Calculated properties

* Nb2Al3 (P4/m): hybrid DFT (HSE06) calculated band gap 0.00 eV
* Hf2SrF11 (Ibam): DFT (r2SCAN) PDOS(E_F) of strontium 4d orbitals per eV per atom of Sr 0.019, PDOS(E_F) of hafnium 5d orbitals per eV per atom of Hf 0.008, PDOS(E_F) of fluorine 2p orbitals per eV per atom of F 0.97
* ordered In0.4Ga0.6Sb (R3m): DFT (PBEsol) formation energy -0.08 eV/atom
* Zn2HgTe3 (Cc), vacant zinc site, site 4a at 0.0 0.25 0.5: hybrid DFT (HSE06) (remark: further charges may be stable) transition level (2+/-) above E_v 0.07 eV, transition level (2+/-) below E_c 1.37 eV, double acceptor level (-/2-) above E_v 0.11 eV, double acceptor level (-/2-) below E_c 1.33 eV
* hexagonal Yb3Si5(10-10) grown on hexagonal CdBr2(0001) [4H polytype]: r2SCAN+rVV10 (remark: this method failed a lab check: work of separation) work of separation (WoS) 0.357 J/m^2
* InGeTaO6 (P-31c): DFT (r2SCAN) C11 358 GPa, C12 164 GPa, C13 119 GPa, C33 226 GPa, C44 78.7 GPa, C15 7.5 GPa
* AlGa2N2P (Imm2), (100) surface, 10.2 Å film: hybrid DFT (HSE06) surface EA 3.37 eV
* Ga5As3Se3 (Pmm2), vacant gallium site, site 1a at 0 0 0, in the growth that favours it most: r2SCAN+rVV10 with HSE06 band edges (remark: further charges may be stable) charge-state +1 formation energy (E_F at the VB maximum) 2.41 eV, charge-state 0 formation energy (E_F at the VB maximum) 3.04 eV, charge-state -1 formation energy (E_F at the VB maximum) 3.25 eV, charge-state -3 formation energy (E_F at the VB maximum) 3.98 eV
* ScKS2 (P-3m1): DFT (PBEsol) formation energy -1.77 eV/atom
* AlK3Sb2 (Ibam): hybrid DFT (HSE06) calculated smallest direct gap 1.60 eV, calculated E_gap with SO coupling 1.54 eV, calculated minimum vertical band gap in the presence of SOC 1.54 eV
* Fd-3m YPt2(111) on F-43m BeS(110), fit 2: r2SCAN+rVV10 with HSE06 band edges (remark: this method failed a lab check: a barrier's change between two metals on one substrate) n-type barrier height 1.39 eV, p-type barrier height 2.69 eV
* Ir2MgY2 (Immm): DFT (r2SCAN) PDOS(E_F) of yttrium 4d orbitals per eV per atom of Y 0.49, PDOS(E_F) of iridium 5d orbitals per eV per atom of Ir 0.33
* chalcopyrite Ga0.5Al0.5As, (110) surface, 6.0 Å film: DFT-LDA surface ionisation energy 5.33 eV
* LiNbF6 (lithium hexafluoroniobate) (R-3): DFT (r2SCAN) F quadrupolar asymmetry parameter η_Q 0.09
* Y2CuHfO6 (Ibca): DFT (r2SCAN) maximum local moment m_max 0.66 μ_B, volume magnetization μ_0M 0.00 T, energetic preference for ferromagnetism over the lowest-lying alternative ordering -2 meV per magnetic atom
* WBa5N5 (C2/m): r2SCAN+rVV10 shear modulus of elasticity 16.8 GPa, Young's modulus of elasticity 43.4 GPa, Poisson's ratio 0.29, crystal density 5.48 g/cm³, B 32.5 GPa, Ranganathan–Ostoja-Starzewski anisotropy index 1.6
* La2GeBr2 (P-3m1): r2SCAN+D3(BJ) (remark: doubtful) hole effective mass (harmonic mean over directions) 0.967 m₀
* C6H3Li2N3O7 (P21), (10-1) surface, ending in H (out of LiH) over H (out of NH), CO (out of LiCO2N), CH, half a plane of O, LiON (out of LiCO2N), C, O, N (out of NH), CON, Li (out of LiH) and O: r2SCAN+rVV10 perpendicular relaxation of the outermost hydrogen atoms away from the slab's central plane -0.28 Å
* Co2NiSiGe (P-6m2), at 12 GPa: DFT (PBEsol) mean atomic volume 11.3 Å3/atom
* Y6Ge2BiSe3 (C2/m): r2SCAN+rVV10 number of 4d electrons per yttrium atom in filled states 2.0, number of 4s electrons per germanium atom in filled states 1.4, E_F-referenced center of mass of the occupied Ge 4s partial DOS -8.24 eV, number of 4p electrons per germanium atom in filled states 3.3, E_F-referenced center of mass of the occupied Ge 4p partial DOS -1.80 eV, number of 6s electrons per bismuth atom in filled states 1.5
* HgAsP (R3m): r2SCAN+rVV10 magnetic moment 0.00 μB per atom
* GaTaSe2 (P-6m2): hybrid DFT (HSE06) calculated band gap 0.00 eV
* AgSbSe (Pnma): r2SCAN+rVV10 K_0 46 GPa
* PbZrO3/BaZr0.25Hf0.75O3 heterojunction (substrate: PbSnO3(001)): a dielectric-dependent hybrid with spin–orbit coupling (remark: this method failed a lab check: barrier for electrons) CBO (BaZr0.25Hf0.75O3 relative to PbZrO3) 0.924 eV
* Hf4Fe7Si6 (Im-3m): DFT (r2SCAN) m(Hf) -0.11 μ_B, m(Si) -0.03 μ_B
* β-gallium oxide (C2/m), zinc substituting for gallium next to a vacant oxygen site: hybrid DFT (HSE06) metastable donor level (+/0) above E_v 3.75 eV, metastable donor ionization energy (+/0) 0.44 eV, metastable acceptor ionization energy (0/-) 2.56 eV, metastable acceptor level (0/-) below E_c 1.62 eV
* L12 AlPt3, +1.6% biaxial strain in the (110) plane: CHGNet 0.3.0 (machine-learned potential) frequency of the lowest Γ-point optical mode (negative values denote imaginary frequencies) 48.53 1/cm
* Cu6Zn2Ge (Cmcm): linear response in r2SCAN electron-phonon mass enhancement parameter λ at the r2SCAN level 0.34
* Ga4Ni4YLaMg2 (C2/m): r2SCAN+rVV10 formation energy -0.49 eV/atom
* ordered Sr0.5Ca0.5Ga2O4 (Imm2), positive charge carriers (holes): HSE06 with spin–orbit coupling max. power factor/τ (T = 300 K) 8.6 ×10¹⁰ W/(m K² s), max. power factor/τ (T = 600 K) 11 ×10¹⁰ W/(m K² s), max. power factor/τ (T = 900 K) 12 ×10¹⁰ W/(m K² s)
* Ga6Ni2Co (P-3m1): DFT (r2SCAN) average QTAIM atomic volume of Co 14.2 Å³, average QTAIM atomic volume of Ni 14.4 Å³, average QTAIM atomic volume of Ga 15.0 Å³
* AlSbSiS (P3m1): r2SCAN+D3(BJ) hole effective mass (harmonic mean over directions) 0.224 m₀